Formula & Space group & Theory & Remark & Result \\
\hline
Na4Br2IClF4 & Amm2 & GGA-PBEsol & - & unit cell volume (Z = 2) 485.4 Å³; volume per atom 20.22 Å³ \\
Pt2Te3 & P-3m1 & rev-vdW-DF2 & - & unit cell volume (10 atoms) 285.3 Å³ \\
As$_{2}$TeS$_{2}$ & C2, #5 & r2SCAN+rVV10 & - & unit cell volume (20 atoms) 528.4 Å³ \\
Cr$_{3}$FeCo$_{4}$ & P2/m, #10 & MEAM (force field) & - & unit cell volume 181.6 Å³; number of formula units Z 2 \\
NiAu$_{3}$ & I4/mmm, #139 & HSE & - & unit cell volume (Z = 2) 126.6 Å³ \\
B$_{6}$PAs$_{3}$Sb$_{2}$ & P3m1, #156 & GAM & - & unit cell volume 176.4 Å³; number of atoms in the cell 12; volume per atom 14.70 Å³ \\
α-Zn$_{3}$P$_{2}$ & P4$_{2}$/nmc, #137 & PET-OMAD-S+D3(BJ) (machine-learned potential) & - & unit cell volume (Z = 8) 690.1 Å³; volume per atom 17.25 Å³ \\
Ag$_{2}$HgSnS$_{3}$Se & P1, #1 & SevenNet-0 (machine-learned potential) & - & unit cell volume 211.9 Å³; number of formula units Z 1 \\
Bi$_{2}$ScAlO$_{6}$ & P4/mmm, #123 & PET-OMat-S (machine-learned potential) & - & unit cell volume 122.1 Å³; number of formula units Z 1 \\
In$_{26}$CN$_{27}$ & F-43m, #216 & r2SCANh & - & unit cell volume (216 atoms) 3240 Å³; volume per atom 15.00 Å³ \\
InCuO & Cmme, #67 & GGA-PBE & doubtful: it relaxed to a cell whose proportions differ from the given one's by over 8% & unit cell volume (12 atoms) 228.1 Å³ \\
PbSbAsO$_{6}$ & P312, #149 & GGA-PBE & - & unit cell volume 132.0 Å³; number of formula units Z 1 \\
PbSi$_{5}$C$_{6}$ & P3m1, #156 & GGA-PBE & - & unit cell volume 140.4 Å³; number of atoms in the cell 12; volume per atom 11.70 Å³ \\
ScVIr$_{6}$ & P4/mmm, #123 & r²SCAN & - & unit cell volume (Z = 1) 116.1 Å³ \\
NaGaTe2 & No. 166 & r2SCAN+rVV10 & - & unit cell volume (hexagonal axes) 325.4 Å³; number of atoms in the cell 12; volume per atom 27.12 Å³ \\
ReNb$_{7}$Ba$_{8}$K$_{8}$S$_{32}$ & Pm, No. 6 & r²SCAN & - & unit cell volume 1636 Å³; number of formula units Z 1 \\